{"compound": "a-Si₀.₈La₀.₂O₁.₉/Ge", "method": "r²SCAN with hybrid band edges", "remark": "a learned potential made the glass; this method failed its lab check", "conduction band offset (Si₀.₈La₀.₂O₁.₉ minus Ge) [eV]": 4.146, "valence band offset (barrier for holes from Ge into Si₀.₈La₀.₂O₁.₉) [eV]": 3.404}
{"compound": "LaTaO4", "space_group": "Cmc21", "system": "La vacancy, in the growth that favours it most", "method": "r²SCAN with HSE06 band edges", "remark": "further charges may be stable; The perfect crystal gains by a distortion that a defect or a carrier set off in the larger supercell, so it is probably unstable at 0 K, and these numbers are for the undistorted form", "formation energy E_f of the defect with charge +3 for a Fermi level at the top of the valence band [eV]": 1.58, "formation energy E_f of the defect with charge +2 for a Fermi level at the top of the valence band [eV]": 2.03, "formation energy E_f of the defect with charge +1 for a Fermi level at the top of the valence band [eV]": 3.51, "formation energy E_f of the defect with charge 0 for a Fermi level at the top of the valence band [eV]": 5.24, "formation energy E_f of the defect with charge -1 for a Fermi level at the top of the valence band [eV]": 6.97, "formation energy E_f of the defect with charge -2 for a Fermi level at the top of the valence band [eV]": 7.83}
{"compound": "Tl₃BO₃", "space_group": "P6₃/m, #176", "method": "r²SCAN shifted to the HSE06 gap", "calculated absorption edge offset above Eg [eV]": 0.34, "E_onset (direct absorption, α = 10/μm) [eV]": 3.33, "absorption coefficient at 589 nm from direct transitions [per μm]": 0.00, "ideal solar cell efficiency for a 0.5 μm thick absorber with direct absorption only [%]": 11.6}
{"compound": "InSnSe3", "space_group": "P-1", "method": "r²SCAN + SOC", "remark": "The undoped crystal's own electrons and holes change the coefficient by 10 μV/K or more up to 10²¹ per cm³ at 300 K, up to 10²¹ at 600 K and up to 10²¹ at 900 K, and the second set's often at heavier doping and lower temperature too. Those values, of which some even have their sign reversed, hang on the overlap, and on giving electrons and holes the same relaxation time. r2SCAN can close a real gap. HSE06 gives these bands no gap", "intrinsic conductivity normalised by the scattering time τ along the axis of highest σ at room temperature [×10¹⁸ per Ω m s]": 230, "intrinsic conductivity normalised by the scattering time τ along the axis of highest σ at 600 K [×10¹⁸ per Ω m s]": 220, "intrinsic conductivity normalised by the scattering time τ along the axis of highest σ at 900 K [×10¹⁸ per Ω m s]": 220, "σ2/τ (undoped, 300 K) [×10¹⁸ per Ω m s]": 42, "σ2/τ (undoped, 600 K) [×10¹⁸ per Ω m s]": 41, "σ2/τ (undoped, 900 K) [×10¹⁸ per Ω m s]": 40}
{"compound": "InSbS₃", "space_group": "P3m1, #156", "method": "rVV10", "me* [m_e]": 0.24}
{"compound": "K₄CaPu₃O₁₂", "space_group": "Im3̄m, #229", "method": "r²SCAN+U", "E_hull [meV per atom]": 0.0, "mass per unit volume [g cm⁻³]": 6.03}
{"compound": "YRu₄P₃", "space_group": "P4/mmm, #123", "method": "DFT-r2SCAN", "compression modulus [GPa]": 186}
{"compound": "Ba₃(BO₃)As", "space_group": "P6₃/mmc, #194", "system": "N_O center, under the most favorable growth conditions for the defect", "method": "r²SCAN with HSE06 band edges", "remark": "further charges may be stable", "formation energy E_f of the defect with charge 0 for a Fermi level at the top of the valence band [eV]": 1.34, "formation energy E_f of the defect with charge -1 for a Fermi level at the top of the valence band [eV]": 1.98}
{"compound": "PrAs", "space_group": "P4/mmm, #123", "method": "r²SCAN+rVV10", "reflectance dip wavelength [nm]": 460, "reflectance R(λ_dip) [%]": 45}
{"compound": "C11b MoSi₂", "method": "MS2", "formation energy [eV atom⁻¹]": -0.37, "experiment": "formation enthalpy = -31.48 kcal/mol, or -0.455 eV/atom (298 K)"}
{"compound": "LiCdSBr", "space_group": "P3m1, #156", "method": "DFT (LDA)", "remark": "without LO-TO splitting", "ω_max(Γ) [cm-1]": 403}
{"compound": "Al(100)/Ba₃TiS₅(001)", "method": "r²SCAN+rVV10", "remark": "this method failed a lab check: work of separation", "interface separation energy [J/m2]": 0.841}
{"compound": "GaHfN₂", "space_group": "P3m1, #156", "method": "DFT-r2SCAN", "formation energy [eV atom⁻¹]": -0.88}
{"compound": "HoMg(111)/CaAg(010)", "method": "r²SCAN+rVV10", "interface separation energy [J/m2]": 1.61, "shortest nearest-neighbor distance across the interface [angstrom]": 2.78, "Φ(HoMg) − Φ(CaAg) [eV]": 0.04}
{"compound": "vacancy-ordered double perovskite Cs₂TiCl₆", "system": "at a temperature of 300 K", "method": "r²SCAN+rVV10", "lattice thermal conductivity (kL) [W/m-K]": 0.84, "lattice contribution to thermal conductivity in the isotopically pure limit [W/m-K]": 0.85, "κ_lat (grain size 100 nm) [W/m-K]": 0.68, "lattice thermal diffusivity αL [mm²/s]": 0.62, "CV/V [MJ/(m³ K)]": 1.35, "heat-capacity-weighted anharmonic linewidth-to-frequency ratio in percent": 4.1}
{"compound": "Pd₆Pt₂Sb", "space_group": "Immm, #71", "method": "DFT-r2SCAN", "unscreened Drude plasma frequency ħω_p [eV]": 4.09, "smallest principal value of unscreened ħω_p [eV]": 3.59, "Q_LSP (−ε′/ε″) at 633 nm": 0.43, "solar absorptance αs (opaque) [%]": 32, "fraction of daylight transmitted by a 10-nm-thick film [%]": 21, "spectral width of the hyperbolic regime [eV]": 0.00}
{"compound": "CaCuAsO₄", "space_group": "Imma, #74", "method": "DFT-r2SCAN", "As–O nearest-neighbor distance [angstrom]": 1.66, "Cu–O nearest-neighbor distance [angstrom]": 1.85, "Ca–O nearest-neighbor distance [angstrom]": 2.35}
{"compound": "Cs3TlPu2Cl9", "space_group": "C2/m", "method": "DFT-HSE06", "calculated energy gap [eV]": 0.00}
{"compound": "CuInSiSe₄", "space_group": "I4̄, #82", "method": "r²SCAN+rVV10 and r²SCAN", "elastic stiffness C16 [GPa]": -1.3}
{"compound": "AlSiCN", "space_group": "P3m1, #156", "method": "DFT-r2SCAN", "heat capacity per unit mass at constant volume and 298 K [kJ/(kg K)]": 0.695}
{"compound": "InS", "space_group": "P6̄m2, #187", "method": "DFT-r2SCAN", "powder SHG coefficient [pm/V]": 18.3, "d_max for E(2ω) ∥ E(ω) [pm/V]": 26.6, "Miller's delta [pm/V]": 0.127}
{"compound": "(110) Sc₅Ru₄Ga surface", "space_group": "P4/mmm, #123", "system": "film 9.1 angstroms in thickness", "method": "DFT-PBEsol", "E_surf [J/m2]": 1.96}
{"compound": "interface between Cu₃Al and a-HfO₂", "method": "DFT-r2SCAN", "remark": "a learned potential made the glass", "vacuum WF of the gate electrode with the dielectric removed [eV]": 4.304, "work of separation with slabs frozen at the interface geometry [J/m2]": 1.531}
{"compound": "Sc₃RhGa₅", "space_group": "P6̄2m, #189", "method": "DFT-r2SCAN", "CIELAB lightness": 78, "color coordinate a*": -2, "b*": 3, "metric chroma C*ab": 3}